{"compound": "Al3B2As5", "space_group": "R3m", "method": "PBEsol", "unit cell volume (hexagonal axes, 30 atoms) [Å³]": 570.4}
{"compound": "CuSiO3", "space_group": "Pmma", "method": "rVV10", "remark": "not the ground state", "unit cell volume (Z = 2) [Å³]": 117.9}
{"compound": "NiVC", "space_group": "P-62m", "method": "PBEsol", "unit cell volume (Z = 3) [Å³]": 79.58}
{"compound": "HgAgF3", "space_group": "R3c", "method": "r2SCAN", "unit cell volume (hexagonal axes, Z = 6) [Å³]": 436.5, "volume per atom [Å³]": 14.55}
{"compound": "YHf2Rh3", "space_group": "P4/mmm", "method": "PBEsol", "unit cell volume [Å³]": 106.7, "number of atoms in the cell": 6, "volume per atom [Å³]": 17.78}
{"compound": "AgInTe2", "space_group": "P-4m2", "method": "PET-MAD-S 1.6 (machine-learned potential)", "unit cell volume [Å³]": 136.0, "number of formula units Z": 1, "volume per atom [Å³]": 33.99}
{"compound": "Li7CN2", "space_group": "P4/mmm", "method": "r2SCAN", "unit cell volume (Z = 1) [Å³]": 144.0}
{"compound": "tetragonal silicon disulfide", "space_group": "I-42d", "method": "r2SCAN", "unit cell volume (12 atoms) [Å³]": 267.2}
{"compound": "TlGaSeTe", "space_group": "P-6m2", "method": "MACE-MPA-0+D3(BJ) (machine-learned potential)", "unit cell volume (8 atoms) [Å³]": 229.3}
{"compound": "Rh5IrPt6", "space_group": "Immm", "method": "r2SCAN", "unit cell volume (24 atoms) [Å³]": 348.7}
{"compound": "Na6SiTe", "space_group": "P-6m2", "method": "PET-OMat-S (machine-learned potential)", "unit cell volume (Z = 1) [Å³]": 234.1}
{"compound": "Sn2ZnBeN4", "space_group": "I-4", "method": "PET-MAD-S 1.6+D3(BJ) (machine-learned potential)", "unit cell volume (16 atoms) [Å³]": 193.1, "volume per atom [Å³]": 12.07}
{"compound": "PtPdS2", "space_group": "P-3m1", "method": "r2SCAN", "unit cell volume (Z = 1) [Å³]": 66.50}
{"compound": "Ag2GeS3", "space_group": "Cmc21", "method": "r2SCAN+rVV10", "unit cell volume [Å³]": 526.3, "number of formula units Z": 4}
{"compound": "CsNO3 (cesium nitrate)", "space_group": "Pmmn", "method": "r2SCAN+rVV10", "unit cell volume (Z = 2) [Å³]": 167.4, "volume per atom [Å³]": 16.74}
{"compound": "Al8Ni3CoFe4", "space_group": "Pm-3m", "method": "PBE", "unit cell volume [Å³]": 189.0, "number of atoms in the cell": 16}